Simulation summary

PdNi<sub>2</sub>S<sub>4</sub> in No. 65 by PET-MAD-S 1.6 (machine-learned potential) -> unit cell volume (Z = 2) 218.2 Å³, volume per atom 15.58 Å³
Sc<sub>3</sub>P<sub>2</sub>S in No. 194 by r2SCAN meta-GGA -> unit cell volume 223.3 Å³, number of atoms in the cell 12
In2AlP3 in I-4m2 by DFT (PBEsol) -> unit cell volume (12 atoms) 283.1 Å³
In<sub>2</sub>Al<sub>2</sub>P<sub>2</sub>AsSb in No. 25 by DFT (PBE) -> unit cell volume 210.7 Å³, number of atoms in the cell 8, volume per atom 26.34 Å³
SnV<sub>2</sub>O<sub>6</sub> in No. 162 by DFT (PBEsol) -> unit cell volume 93.29 Å³, number of atoms in the cell 9
C<sub>7</sub>H<sub>10</sub>N<sub>6</sub>O<sub>8</sub>S in No. 2 by r²SCAN+rVV10 -> unit cell volume (64 atoms) 605.4 Å³, volume per atom 9.460 Å³
Zr<sub>3</sub>MgN<sub>4</sub> in No. 221 by r2SCAN meta-GGA -> unit cell volume 93.47 Å³, number of formula units Z 1, volume per atom 11.68 Å³
AuSrCl in No. 62 by r²SCAN+rVV10 -> unit cell volume (12 atoms) 317.5 Å³
CaZnAl in Pnma by r2SCAN meta-GGA -> unit cell volume 257.0 Å³, number of atoms in the cell 12
Pb<sub>2</sub>Sb<sub>2</sub>S<sub>3</sub>Po<sub>2</sub> in No. 164 by rVV10 -> unit cell volume 271.5 Å³, number of atoms in the cell 9, volume per atom 30.17 Å³
ordered Sn<sub>0.25</sub>Si<sub>0.75</sub>O<sub>2</sub> in No. 71 by DFT (PBE) -> unit cell volume (24 atoms) 220.0 Å³, volume per atom 9.167 Å³
Bi2AsS2 in P-1 by r²SCAN+D4 -> unit cell volume 277.5 Å³, number of atoms in the cell 10, volume per atom 27.75 Å³
Al<sub>3</sub>NiPtCo in No. 99 by vdW-DF3-opt2 -> unit cell volume 75.40 Å³, number of atoms in the cell 6
alpha-nickel(II) sulfide by MACE-MPA-0 (machine-learned potential) -> unit cell volume (Z = 2) 53.87 Å³, volume per atom 13.47 Å³
Gd<sub>2</sub>O<sub>2</sub>Te (gadolinium oxytelluride) in No. 139 by r²SCAN+rVV10 -> unit cell volume 195.2 Å³, number of atoms in the cell 10, volume per atom 19.52 Å³
Ga<sub>2</sub>Zn<sub>3</sub>V<sub>8</sub>TaC<sub>4</sub> in No. 187 by r2SCAN meta-GGA -> unit cell volume 222.1 Å³, number of atoms in the cell 18
W<sub>2</sub>VNbZr<sub>2</sub> in No. 12 by r2SCAN meta-GGA -> unit cell volume 220.4 Å³, number of atoms in the cell 12
CrSi2-type niobium digermanide by DFT (PBEsol) -> unit cell volume 142.8 Å³, number of formula units Z 3
pyrite-type manganese ditelluride by optB86b-vdW -> unit cell volume 278.9 Å³, number of formula units Z 4
Ru<sub>2</sub>MgO<sub>8</sub> in No. 1 by r²SCAN+rVV10 -> unit cell volume (Z = 1) 179.0 Å³
InTe (indium monotelluride) in No. 166 by rVV10 -> unit cell volume (hexagonal axes, Z = 6) 448.2 Å³, volume per atom 37.35 Å³
CuOF in Pna21 by DFT-LDA (remark: doubtful) -> unit cell volume (48 atoms) 481.7 Å³
fluorite-type strontium chloride by PBE+D3 -> unit cell volume (Z = 4) 341.8 Å³, volume per atom 28.48 Å³
MgGaZn<sub>2</sub> in No. 12 by DFT (PBEsol) -> unit cell volume (Z = 2) 131.3 Å³
Rh<sub>2</sub>MgCaO<sub>5</sub> in No. 58 by r2SCAN meta-GGA -> unit cell volume (Z = 8) 768.2 Å³, volume per atom 10.67 Å³
Al<sub>2</sub>TeSe in No. 156 by rev-vdW-DF2 -> unit cell volume 449.9 Å³, number of formula units Z 4
Ge7Si9 in P3m1 by PET-MAD-S 1.6 (machine-learned potential) -> unit cell volume 340.6 Å³, number of formula units Z 1, volume per atom 21.29 Å³
AgSr<sub>2</sub>Ba<sub>6</sub> in No. 187 by r2SCAN meta-GGA -> unit cell volume (Z = 1) 531.3 Å³
Si5C in Fmmm by DFT (PBEsol) -> unit cell volume 857.4 Å³, number of atoms in the cell 48
Na2LiPd3 in P63/mmc by r2SCAN meta-GGA -> unit cell volume (Z = 2) 209.3 Å³, volume per atom 17.44 Å³
LiAgSrSi<sub>2</sub> in No. 119 by r2SCAN meta-GGA -> unit cell volume (Z = 2) 201.2 Å³
AlMn<sub>2</sub>O<sub>2</sub>F<sub>3</sub> in No. 4 by r²SCAN+U -> unit cell volume 767.4 Å³, number of atoms in the cell 64